Task: estimate the r2SCAN meta-GGA result for CrPt9Zn2 [P4/mmm].
Answer: energy above hull 0.0 meV/atom, cohesive energy 5.16 eV/atom, states at Fermi level 0.85 per eV per atom, unenhanced Sommerfeld coefficient 24.1 mJ/(mol K²), density 18.16 g/cm³ and formation energy with spin-orbit coupling -0.343 eV/atom

Task: estimate the r2SCAN meta-GGA result for TaW8 [I4/mmm].
Answer: energy above hull 0.0 meV/atom, cohesive energy 8.02 eV/atom, states at Fermi level 0.35 per eV per atom, unenhanced Sommerfeld coefficient 7.47 mJ/(mol K²), density 18.91 g/cm³ and formation energy with spin-orbit coupling -0.052 eV/atom

Q: What does r2SCAN meta-GGA give for ScZrZn2 [Cmcm]?
A: The energy above hull is 16 meV/atom, the cohesive energy is 3.51 eV/atom, the states at Fermi level is 0.63 per eV per atom, the unenhanced Sommerfeld coefficient is 5.92 mJ/(mol K²) and the density is 6.02 g/cm³.

Task: estimate the r2SCAN meta-GGA result for Ni4InSb12 [Im-3].
Answer: energy above hull 62 meV/atom, cohesive energy 3.14 eV/atom, states at Fermi level 0.54 per eV per atom, unenhanced Sommerfeld coefficient 21.4 mJ/(mol K²), density 7.59 g/cm³ and formation energy with spin-orbit coupling -0.100 eV/atom